Computed values

We ran DFT-r2SCAN on CaCeY2N4 in P2/m and found that its E_above_hull is 32 meV atom⁻¹, its cohesive energy (E_coh) is 5.89 eV/atom and its mass density is 5.70 g/cm3. When Ba2FeO4 in I4/mmm is calculated with r²SCAN+U, the Re ε_r at 633 nm wavelength is 6.1 and the imaginary dielectric function ε_2(633 nm) is 2.2. When V_Zn in Zn3In2Se6 in R3 (in the growth limit that most favours this defect) is calculated with r²SCAN+rVV10 with HSE06 band edges, the defect formation energy E^f for a mid-gap Fermi level is 1.21 eV. When Ba8Sr7Bi8ZnIn8O48 in P1 is calculated with B3LYP, the calculated band gap is 1.95 eV. We ran DFT-PBEsol on Mn13Fe3 in Amm2 (remark: doubtful) and found that its softest optical mode frequency at q = 0 (negative if unstable) is 131.1 cm⁻¹. When C4H5N2O3P in P21/c is calculated with r²SCAN+rVV10, the electron density-of-states effective mass is 3.3 m0, the N_C (300 K) is 1.5e+20 cm⁻³, the CB1–CB2 separation is 0.00 eV, the hole effective mass is 4.3 m0, the DOS effective mass m*_DOS (holes) is 6.9 m0 and the effective DOS N_v (T = 300 K) is 4.6e+20 cm⁻³. When ordered Zn2In0.5Ga0.5 in F-43m is calculated with DFT-r2SCAN, the average Bader charge of Zn is -0.03 e, the average Bader charge of In is 0.18 e and the average Bader charge of Ga is -0.05 e. When a nearest-neighbor Ge_Zr–Al_Zr pair in monoclinic ZrO2 is calculated with DFT-HSE06 (remark: the host may rearrange around Al_Zr–Ge_Zr(+1)), the association energy for Al_Zr^{0} + Ge_Zr^{1+} -> (Al_Zr–Ge_Zr)^{1+} (> 0 is attractive) is 0.56 eV.